First-principles data

Crystal & Space group & System & Method & Result \\
\hline
As2Te3(201) on top of AlInAs2(100) [zincblende (110)] & - & - & r2SCAN+rVV10 & work of separation 0.320 J/m²; shortest interatomic distance across the interface 2.61 Å; interface dipole potential -0.391 eV \\
hexagonal PtSn(10-11) surface & - & Pt-terminated, with Sn beneath and, on the other side, Sn-terminated, with Pt beneath & r²SCAN & averaged surface energy E_surf 1.28 J/m²; directionally averaged mean tensile surface stress f 0.3 N/m \\
Bi2Ge3Se6 & R3m & electrons & HSE06 + spin-orbit coupling & thermoelectric power at 900 K and a carrier density of 1e+18 cm⁻³ -10 μV K⁻¹; thermoelectric power at 900 K and a carrier density of 1e+19 cm⁻³ -10 μV K⁻¹; thermoelectric power at 900 K and a carrier density of 1e+20 cm⁻³ -12 μV K⁻¹; thermoelectric power at 900 K and a carrier density of 1e+21 cm⁻³ -26 μV K⁻¹ \\
Ruddlesden–Popper Ba3Sn2O7(112) surface & - & terminated by half a layer of BaO, with Sn beneath & r²SCAN & tensile surface stress τ averaged over in-plane directions 0.2 N/m \\
NbAg3Au & Cm & - & optB88-vdW & electronic density of states near the Fermi level (within about 0.4 eV) 0.801 states/eV per atom \\
KCe2Te6 & Amm2 & - & r2SCAN+rVV10 & E_form -1.21 eV atom⁻¹ \\
AlAs(110) on top of CrBr3(0001) & - & - & r2SCAN+rVV10 with HSE06 band edges & barrier height for holes going from the film to the substrate 1.77 eV; barrier height for electrons going from the substrate to the film 0.75 eV \\
MgPSe2S & C2/m & p-type carriers & r2SCAN + spin-orbit coupling & peak relaxation-time-normalized power factor at 300 K 11 ×10¹⁰ W/(m K² s); peak relaxation-time-normalized power factor at 600 K 21 ×10¹⁰ W/(m K² s); peak relaxation-time-normalized power factor at 900 K 27 ×10¹⁰ W/(m K² s) \\
La4Se7S & P1 & - & r2SCAN+rVV10 & incompressibility 70 GPa \\
Ti4InSiC2 & P-6m2 & - & LDA & electronic density of states near the Fermi level (within about 0.2 eV) 0.383 states/eV per atom \\
L10 CoPt & - & uniaxial strain ε = -2% along [001] & r²SCAN & average lateral strain 0.641 % \\
NOClF4 & I4cm & - & r2SCAN+rVV10 & formation energy relative to the convex hull 0.0 meV per atom; E_coh 2.46 eV atom⁻¹; ρ_calc 2.46 g/cc \\
Sc6Mg5Tl & Cmmm & - & r²SCAN & principal EFG component Vzz at the Tl site -3.05 ×10²¹ V/m²; EFG asymmetry parameter η at the Tl site 0.04 \\
Rh3Zn2Sn & P4/mmm & - & r²SCAN & G-modulus 79.1 GPa; modulus of elasticity in tension 208 GPa; Poisson's ratio 0.32; ρ_calc 10.7 g/cc; modulus of hydrostatic compression 188 GPa; universal elastic anisotropy index 0.22 \\
LaB6(111) on top of AlInAs2(100) [zincblende (110)] & - & - & r2SCAN+rVV10 & shortest interatomic distance across the interface 2.11 Å; interface dipole potential -0.87 eV \\
ScIrGaAl4 & P4/mmm & - & r²SCAN & elastic stiffness C11 241 GPa; elastic stiffness C12 34.2 GPa; elastic stiffness C13 65.6 GPa; elastic stiffness C33 205 GPa; elastic stiffness C44 74.5 GPa; elastic stiffness C66 46.1 GPa \\